Cs3Cu2O5 [#63] | r²SCAN+U | cell volume V (Z = 4): 1010 Å³
rocksalt LaP [#225] | hybrid DFT (HSE06) | cell volume V (8 atoms): 221.9 Å³
Ti4Ni3 [R-3] | DFT (r2SCAN) | cell volume V (hexagonal axes): 580.0 Å³ | number of formula units Z: 6 | volume per atom: 13.81 Å³
Ti4V2CN [#164] | DFT (r2SCAN) | cell volume V: 104.0 Å³ | number of atoms in the cell: 8
NiAs-type TiTe | MACE-MPA-0 (machine-learned potential) | cell volume V (Z = 2): 85.92 Å³
α-Si3N4 | DFT (PBE) | cell volume V (Z = 4): 298.9 Å³
CuPdTeSe3 [#7] | DFT (r2SCAN) | cell volume V (12 atoms): 264.6 Å³ | volume per atom: 22.05 Å³
Ga2AlNP2 [#119] | rSCAN | cell volume V: 205.9 Å³ | number of atoms in the cell: 12
Cu5Au3In [#44] | DFT (r2SCAN) | cell volume V: 263.7 Å³ | number of atoms in the cell: 18
Hf2NbMo3 [#166] | PET-OMAD-S (machine-learned potential) | cell volume V (hexagonal axes): 323.6 Å³ | number of atoms in the cell: 18 | volume per atom: 17.98 Å³
Ca2AuSi [#225] | DFT (r2SCAN) | cell volume V (Z = 4): 372.3 Å³
MgCdTi2N4 [#7] | PET-OMat-S+D3(BJ) (machine-learned potential) | cell volume V: 209.3 Å³ | number of formula units Z: 2 | volume per atom: 13.08 Å³
ZrWRe2N6 [#146] | DFT (r2SCAN) | cell volume V (hexagonal axes): 337.2 Å³ | number of atoms in the cell: 30
PbFe12O19 [#194] | r²SCAN0 | cell volume V (Z = 2): 682.2 Å³ | volume per atom: 10.66 Å³
NiAgPt5 [R3m] | DFT (r2SCAN) | cell volume V (hexagonal axes, 21 atoms): 314.7 Å³
TaBN [#164] | r²SCAN+D4 | cell volume V: 68.28 Å³ | number of formula units Z: 2 | volume per atom: 11.38 Å³
Au2GeSe3 [#157] | DFT (PBEsol) | cell volume V: 305.5 Å³ | number of formula units Z: 2
LiFe5O8 [#166] | hybrid DFT (HSE06) | cell volume V (hexagonal axes): 431.3 Å³ | number of atoms in the cell: 42
CdZnTe2 [#115] | DFT-LDA | cell volume V: 120.1 Å³ | number of formula units Z: 1
Rb2PdBr2Cl2 [Cmmm] | r²SCAN+rVV10 | cell volume V: 464.7 Å³ | number of atoms in the cell: 14 | volume per atom: 33.19 Å³
Zn3Si2GeP6 [#5] | hybrid DFT (HSE06) | cell volume V (Z = 2): 464.9 Å³
K2HfBr5I [#107] | r²SCAN+rVV10 | cell volume V (Z = 2): 605.2 Å³
Pt2CuAl [#123] | DFT (r2SCAN) | cell volume V: 55.05 Å³ | number of atoms in the cell: 4
InGa2As3 [Cm] | PET-OMAD-S (machine-learned potential) | cell volume V (Z = 4): 588.9 Å³ | volume per atom: 24.54 Å³